crystal & symmetry & system & theory & remark & result \\
\hline
rubidium permanganate & Pnma, #62 & hole transport & r²SCAN + spin-orbit coupling & The holes are so heavy that they may hop rather than move in bands, which the calculation assumes & S at carrier concentration 1e+18 cm⁻³ and T = 900 K 878 μV K⁻¹; S at carrier concentration 1e+19 cm⁻³ and T = 900 K 680 μV K⁻¹; S at carrier concentration 1e+20 cm⁻³ and T = 900 K 481 μV K⁻¹; S at carrier concentration 1e+21 cm⁻³ and T = 900 K 284 μV K⁻¹ \\
DyPdSn & Pnma & - & r2SCAN meta-GGA & - & Bader volume averaged over Dy sites 17.4 Å^3; Bader volume averaged over Pd sites 23.6 Å^3; Bader volume averaged over Sn sites 24.6 Å^3 \\
Pt7Zr & Fm-3m, #225 & under uniaxial strain of -1.5% in the [111] direction & DFT (PBEsol) & - & volume 15.4 A^3/atom \\
monolayer HfSSe stacked on monolayer ZrSSe & - & - & r²SCAN+rVV10 & - & interlayer adhesion energy 13.9 meV Å⁻²; separation between the two sheets 3.43 Å; interface dipole energy -0.0251 eV \\
BaCoAtO6 & P312 & - & r²SCAN+U & - & 2p orbital population per O atom (occupied states) 4.9; occupied O 2p band centre relative to the VBM -2.47 eV \\
bcc Nb(110)/tetragonal CuBSe2(110) interface & - & - & r²SCAN+rVV10 & this method failed a lab check: work of separation & W_sep 2.42 J m-2 \\
beta-silicon nitride & - & Si-site Mg & PBE0 & - & charge-state transition level (0/-) referenced to the VBM 0.91 eV; charge-state transition level (-/2-) referenced to the VBM 1.79 eV \\
V4OF11 & C2, #5 & - & r²SCAN+U & - & hole mass mh at 12 degrees from [10−1] 6.6 mₑ; hole effective mass along b 10 mₑ; hole mass mh at 16 degrees from [101] 25 mₑ \\
KLi2Cu2As2 & R-3m & - & r2SCAN meta-GGA & - & absorptive part of the interband relative permittivity at 3 eV 3.3; absorptive part of the interband relative permittivity at 5 eV 7.1 \\
CdV2O10P2 & Fdd2, #43 & - & HSE06 hybrid DFT & - & maximum absolute local magnetic moment on V (atomic-sphere integration) 0.74 μ_B; maximum absolute local magnetic moment on O (atomic-sphere integration) 0.11 μ_B \\
ZnHg3S4 & P-43m, #215 & - & HSE06 hybrid DFT & - & ion-clamped dielectric constant 7.11; n 2.67; birefringence 0.000; reflectance in the transparent region below the gap 0.207; electronic part of the polarisability (αel) 30.6 Å³ per formula unit \\
ScIr4B4 & P42/nmc & - & r2SCAN meta-GGA & - & scandium electric field gradient (Vzz) -4.35 ×10²¹ V/m²; quadrupole asymmetry parameter for scandium 0.00; absolute value of eQV_zz/h at the scandium nucleus 23.1 MHz; highest ν_NQR(Sc) 4.95 MHz; boron electric field gradient (Vzz) 0.56 ×10²¹ V/m² \\
La4P3Cl & Cmmm, #65 & - & r²SCAN+rVV10 & - & average partial charge on lanthanum by Bader partitioning 1.61 e; average partial charge on phosphorus by Bader partitioning -1.83 e; average partial charge on chlorine by Bader partitioning -0.93 e \\
Ir4TiY2P3 & P-4m2, #115 & - & r2SCAN meta-GGA & - & DOS at EF 0.59 per eV per atom \\
WP4O13 & P-1, #2 & - & r²SCAN+rVV10 & - & ∂Eg/∂p -27.3 meV/GPa; calculated hydrostatic deformation potential of the gap (dE_g/dlnV) 0.63 eV; calculated change in the smallest direct energy gap per unit volumetric strain 0.61 eV; bulk modulus B 22.9 GPa \\
SnAu2Tm2 & P42/mnm, #136 & - & r2SCAN meta-GGA & - & rms electron speed at EF 0.57 ×10⁶ m/s; electron–phonon coupling-weighted log-average phonon energy ħω_log 7.5 meV; Allen–Dynes root-mean-square phonon frequency ω2 9.1 meV; λ⟨(ħω)²⟩ 34 meV²; phonon energy ħω where cumulative λ(ω) reaches λ/2 7.7 meV; highest phonon energy ħω_max 19 meV \\
PbAgTm & P-62m, #189 & - & r2SCAN meta-GGA & - & DOS at EF 0.12 per eV per atom \\
P63mc CdSe(11-20) on P21/c La2SiO5(100) & - & - & r²SCAN+rVV10 with HSE06 band edges & - & valence band offset of CdSe with respect to La2SiO5 1.84 eV; conduction band offset of CdSe with respect to La2SiO5 -2.94 eV \\
AlNi4La2Ge3 & P-4m2, #115 & - & r2SCAN meta-GGA & metallic, and in good metals electrons carry most of the heat & K/G 2.56; longitudinal speed of sound 4.95 km/s; shear wave velocity 2.51 km/s; mean sound speed 2.81 km/s; Debye characteristic temperature 325 K; κ_min 0.83 W m⁻¹ K⁻¹ \\
RePuB4 & Pbam, #55 & - & r2SCAN meta-GGA & - & net magnetization 0.00 μ_B/atom \\
Pb2SeBr2 & R-3m, #166 & - & r²SCAN+rVV10 & - & me* (DOS) 0.38 mₑ; effective conduction band density of states (300 K) 5.8e+18 cm^-3; energy difference between the first and second conduction bands 1.32 eV; valence-band hole effective mass 0.63 mₑ; m*_DOS,h 0.60 mₑ; valence-band effective DOS at 300 K 1.2e+19 cm^-3 \\
ZrSc2 & Cmcm, #63 & - & r2SCAN meta-GGA & - & formation energy from the elements 0.02 eV atom⁻¹ \\
copper molybdate-III & - & temperature: 300 K & r2SCAN meta-GGA & - & lattice thermal conductivity along the a axis 5.6 W m⁻¹ K⁻¹; lattice thermal conductivity κl in the b direction 7.9 W m⁻¹ K⁻¹; κL along c 5.0 W m⁻¹ K⁻¹ \\
AlCuNb & Amm2, #38 & - & r2SCAN meta-GGA & - & formation energy from the elements -0.33 eV atom⁻¹ \\